Calculated properties

| formula | method | remark | result |
|---|---|---|---|
| HfO2 with a Pt3Sr metal gate | r2SCAN with HSE06 band edges | a learned potential made the glass; doubtful | Schottky barrier Φp 3.996 eV |
| crystalline Cr3Hf on amorphous ZrO2 with 7 O/nm² between them | r2SCAN with HSE06 band edges | a learned potential made the glass; doubtful | Schottky barrier Φp 4.294 eV |
| Al0.7Er0.3O1.5–4H-SiC interface | r2SCAN with hybrid band edges | a learned potential made the glass; 4f levels left out | VBO (hole barrier) 2.60 eV |
| ZrO2 with a crystalline Ta3MoN4 metal gate, with 7 O/nm² at the interface | r2SCAN with HSE06 band edges | a learned potential made the glass; doubtful | Schottky barrier Φp 3.076 eV |
| TaYO4–4H-SiC interface | r2SCAN with hybrid band edges | a learned potential made the glass | VBO (hole barrier) 2.48 eV |
| ZrO2 with a Co3Zr metal gate | r2SCAN with HSE06 band edges | a learned potential made the glass; doubtful | Schottky barrier Φp 3.90 eV |
| Al2O3 with a RuSc metal gate | r2SCAN with HSE06 band edges | a learned potential made the glass; doubtful | Schottky barrier Φp 4.761 eV |
| amorphous Mg0.6Zr0.4O1.4 on 4H-SiC | r2SCAN with hybrid band edges | a learned potential made the glass | VBO (hole barrier) 2.617 eV |
| ZrO2 with a largely disordered LaPt metal gate, with 4.5 O/nm² at the interface | r2SCAN with HSE06 band edges | a learned potential made the glass; doubtful | Schottky barrier Φp 4.226 eV |
| Lu3Fe on amorphous HfO2 | r2SCAN with HSE06 band edges | a learned potential made the glass; doubtful | Schottky barrier Φp 4.623 eV |
| HfO2 with a crystalline HfVN2 metal gate, with 7 O/nm² at the interface | r2SCAN with HSE06 band edges | a learned potential made the glass; doubtful | Schottky barrier Φp 3.133 eV |
| Ga0.8Ti0.2O1.6–GaN interface | r2SCAN with hybrid band edges | a learned potential made the glass | VBO (hole barrier) 0.962 eV |